BaMgAu4Zn2 [R-3m, #166] by DFT-r2SCAN => ε″ (interband, 3 eV) 6.9, ε″ (interband, 5 eV) 4.3
YCu3O4 [Pm-3n, #223] by r2SCAN+U => ε″ (interband, 0.5 eV) 18, ε″ (interband, 0.75 eV) 4.1, ε″ (interband, 1 eV) 2.5, ε″ (interband, 1.25 eV) 0.70, ε″ (interband, 1.5 eV) 0.22, ε″ (interband, 2 eV) 0.06
Sc2InB2 [Cmmm] by DFT-r2SCAN => ε″ (interband, 0.5 eV) 34, ε″ (interband, 0.75 eV) 27, ε″ (interband, 1 eV) 18, ε″ (interband, 1.25 eV) 16, ε″ (interband, 1.5 eV) 16, ε″ (interband, 2 eV) 14
CoIr3 [Imm2] by DFT-r2SCAN => ε″ (interband, 3 eV) 24, ε″ (interband, 5 eV) 8.7
TaMo6 [I4/mmm, #139] by DFT-r2SCAN => ε″ (interband, 3 eV) 23, ε″ (interband, 5 eV) 18
Ti4Sn2BN [P-3m1, #164] by DFT-r2SCAN => ε″ (interband, 0.5 eV) 53, ε″ (interband, 0.75 eV) 30, ε″ (interband, 1 eV) 23, ε″ (interband, 1.25 eV) 24, ε″ (interband, 1.5 eV) 19, ε″ (interband, 2 eV) 23
YZnGe [P-6m2, #187] by DFT-r2SCAN => ε″ (interband, 0.5 eV) 0.02, ε″ (interband, 0.75 eV) 1.4, ε″ (interband, 1 eV) 4.5, ε″ (interband, 1.25 eV) 11, ε″ (interband, 1.5 eV) 13, ε″ (interband, 2 eV) 18
CaAsN [P21/m, #11] by DFT-r2SCAN => ε″ (interband, 3 eV) 4.3, ε″ (interband, 5 eV) 6.8
La2PSe [R-3m] by r2SCAN+rVV10 => ε″ (interband, 3 eV) 4.9, ε″ (interband, 5 eV) 7.9
SrNiAgGe [P4/nmm, #129] by DFT-r2SCAN => ε″ (interband, 3 eV) 5.4, ε″ (interband, 5 eV) 4.7
Zr2Cu4Zn5 [Fmmm, #69] by DFT-r2SCAN => ε″ (interband, 3 eV) 11, ε″ (interband, 5 eV) 8.2
Pt8Al2Ge [C2/m] by DFT-r2SCAN => ε″ (interband, 0.5 eV) 82, ε″ (interband, 0.75 eV) 54, ε″ (interband, 1 eV) 44, ε″ (interband, 1.25 eV) 36, ε″ (interband, 1.5 eV) 30, ε″ (interband, 2 eV) 21
Ag3AsSe4 [P-43m, #215] by r2SCAN+rVV10 => ε″ (interband, 3 eV) 7.4, ε″ (interband, 5 eV) 4.9
Sc6NiSn2 [P-62m, #189] by DFT-r2SCAN => ε″ (interband, 0.5 eV) 36, ε″ (interband, 0.75 eV) 21, ε″ (interband, 1 eV) 26, ε″ (interband, 1.25 eV) 23, ε″ (interband, 1.5 eV) 17, ε″ (interband, 2 eV) 10
Pd4Zn2InSn [P4/mmm] by DFT-r2SCAN => ε″ (interband, 0.5 eV) 29, ε″ (interband, 0.75 eV) 7.2, ε″ (interband, 1 eV) 3.1, ε″ (interband, 1.25 eV) 1.8, ε″ (interband, 1.5 eV) 1.3, ε″ (interband, 2 eV) 2.6
YHfPd2 [P4/mmm, #123] by DFT-r2SCAN => ε″ (interband, 3 eV) 5.8, ε″ (interband, 5 eV) 12
UNiGa [P-62m] by DFT-r2SCAN => ε″ (interband, 3 eV) 17, ε″ (interband, 5 eV) 10
CuAlTiS4 [Imma, #74] by DFT-r2SCAN => ε″ (interband, 0.5 eV) 6.0, ε″ (interband, 0.75 eV) 5.6, ε″ (interband, 1 eV) 5.9, ε″ (interband, 1.25 eV) 10, ε″ (interband, 1.5 eV) 14, ε″ (interband, 2 eV) 8.5
TiMnCo2Ir2Ga2 [P-4m2] by DFT-r2SCAN => ε″ (interband, 3 eV) 25, ε″ (interband, 5 eV) 11
TaAl [Cmmm, #65] by DFT-r2SCAN => ε″ (interband, 0.5 eV) 87, ε″ (interband, 0.75 eV) 60, ε″ (interband, 1 eV) 46, ε″ (interband, 1.25 eV) 36, ε″ (interband, 1.5 eV) 29, ε″ (interband, 2 eV) 19
VCo5 [Cmmm] by DFT-r2SCAN => ε″ (interband, 0.5 eV) 81, ε″ (interband, 0.75 eV) 53, ε″ (interband, 1 eV) 44, ε″ (interband, 1.25 eV) 40, ε″ (interband, 1.5 eV) 37, ε″ (interband, 2 eV) 31
Zr7Zn [Fm-3m] by DFT-r2SCAN => ε″ (interband, 3 eV) 16, ε″ (interband, 5 eV) 6.1
YIrGa6 [P4/mmm] by DFT-r2SCAN => ε″ (interband, 3 eV) 16, ε″ (interband, 5 eV) 8.6
Mn2Ni3Ge [R-3m, #166] by DFT-r2SCAN => ε″ (interband, 3 eV) 15, ε″ (interband, 5 eV) 6.8
Pd6Zn2As [P42/mnm, #136] by DFT-r2SCAN => ε″ (interband, 3 eV) 11, ε″ (interband, 5 eV) 6.0
Sc4Zn2InGa [R-3m, #166] by DFT-r2SCAN => ε″ (interband, 0.5 eV) 26, ε″ (interband, 0.75 eV) 13, ε″ (interband, 1 eV) 13, ε″ (interband, 1.25 eV) 31, ε″ (interband, 1.5 eV) 27, ε″ (interband, 2 eV) 22
CaPd2Sn [R-3m, #166] by DFT-r2SCAN => ε″ (interband, 3 eV) 5.8, ε″ (interband, 5 eV) 6.3
MoAgZn2 [P4/mmm, #123] by DFT-r2SCAN => ε″ (interband, 3 eV) 18, ε″ (interband, 5 eV) 8.7
AuSn2Te [R-3m] by r2SCAN+rVV10 => ε″ (interband, 0.5 eV) 57, ε″ (interband, 0.75 eV) 42, ε″ (interband, 1 eV) 54, ε″ (interband, 1.25 eV) 52, ε″ (interband, 1.5 eV) 37, ε″ (interband, 2 eV) 24
Pd2Ag3Au6 [C2/m, #12] by DFT-r2SCAN => ε″ (interband, 3 eV) 8.6, ε″ (interband, 5 eV) 4.8
Sr3Mn2O5Cl2 [I4/mmm, #139] by r2SCAN+U => ε″ (interband, 3 eV) 0.86, ε″ (interband, 5 eV) 1.3
Sc3Ru3GaGe2 [P-62m, #189] by DFT-r2SCAN => ε″ (interband, 0.5 eV) 5.3, ε″ (interband, 0.75 eV) 17, ε″ (interband, 1 eV) 26, ε″ (interband, 1.25 eV) 26, ε″ (interband, 1.5 eV) 25, ε″ (interband, 2 eV) 20